Within SevenNet-l3i5 (machine-learned potential), Mn3Cd11 in C2/m is found to have a polycrystalline shear modulus in the Voigt-Reuss-Hill approximation of 9.79 GPa, a polycrystalline Young's modulus (Hill) of 28.07 GPa, a Poisson's ratio (Voigt–Reuss–Hill average) of 0.433, a polycrystalline P-wave velocity of 3.149 km s⁻¹, a polycrystalline shear wave velocity of 1.080 km s⁻¹ and a θ_D from the mean sound velocity of 135.2 K.
Within DFT (PBEsol), CdSnO3 (cadmium metastannate) in P2_1/m is found to have a polycrystalline shear modulus in the Voigt-Reuss-Hill approximation of 31.82 GPa, a polycrystalline Young's modulus (Hill) of 87.00 GPa, a Poisson's ratio (Voigt–Reuss–Hill average) of 0.367, a polycrystalline P-wave velocity of 4.951 km s⁻¹ and a polycrystalline shear wave velocity of 2.270 km s⁻¹. Experiment gives CdSnO3 (perovskite structure, Pnma) a longitudinal speed of sound of 6.33 km/s (polycrystal) and a transverse speed of sound of 3.38 km/s (polycrystal).
Na2SbO3F in I4mm was studied in SevenNet-0 (machine-learned potential), where its polycrystalline shear modulus in the Voigt-Reuss-Hill approximation equals 43.00 GPa, its polycrystalline Young's modulus (Hill) equals 110.2 GPa, its stiffness matrix element C11 equals 186.5 GPa, its stiffness matrix element C12 equals 42.84 GPa, its stiffness matrix element C13 equals 51.14 GPa and its stiffness matrix element C33 equals 109.9 GPa.
LaY2Al9 in R-3m was studied in SevenNet-l3i5 (machine-learned potential), where its polycrystalline shear modulus in the Voigt-Reuss-Hill approximation equals 20.33 GPa, its polycrystalline Young's modulus (Hill) equals 55.71 GPa, its stiffness matrix element C11 equals 96.88 GPa, its stiffness matrix element C12 equals 61.33 GPa, its stiffness matrix element C13 equals 53.95 GPa and its stiffness matrix element C33 equals 111.1 GPa.
Hf3GeO in Cmcm was studied in SevenNet-l3i5 (machine-learned potential), where its polycrystalline shear modulus in the Voigt-Reuss-Hill approximation equals 62.31 GPa, its polycrystalline Young's modulus (Hill) equals 164.7 GPa, its Poisson's ratio (Voigt–Reuss–Hill average) equals 0.322, its polycrystalline P-wave velocity equals 4.345 km s⁻¹, its polycrystalline shear wave velocity equals 2.227 km s⁻¹ and its θ_D from the mean sound velocity equals 291.8 K.
YCuRh2C in P4/mmm was studied in PET-OMat-S (machine-learned potential), where its polycrystalline shear modulus in the Voigt-Reuss-Hill approximation equals 29.17 GPa, its polycrystalline Young's modulus (Hill) equals 82.66 GPa, its stiffness matrix element C11 equals 258.6 GPa, its stiffness matrix element C12 equals 151.5 GPa, its stiffness matrix element C13 equals 124.5 GPa and its stiffness matrix element C33 equals 198.5 GPa.
Ag3BiSe4 in Pc was studied in MACE-MPA-0 (machine-learned potential), where its polycrystalline shear modulus in the Voigt-Reuss-Hill approximation equals 2.59 GPa, its polycrystalline Young's modulus (Hill) equals 7.60 GPa, its ω_max(Γ) of the simulation cell equals 159.7 cm⁻¹, its total-energy difference E − E(ordered I-42m) equals 21.43 meV per atom, its Poisson's ratio (Voigt–Reuss–Hill average) equals 0.467 and its polycrystalline P-wave velocity equals 2.637 km s⁻¹.
Within MACE-MPA-0 (machine-learned potential), Y5RuIr4 in P4/mmm is found to have a polycrystalline shear modulus in the Voigt-Reuss-Hill approximation of 44.67 GPa, a polycrystalline Young's modulus (Hill) of 120.0 GPa, a stiffness matrix element C11 of 173.6 GPa, a stiffness matrix element C12 of 104.0 GPa, a stiffness matrix element C13 of 103.5 GPa and a stiffness matrix element C33 of 179.2 GPa.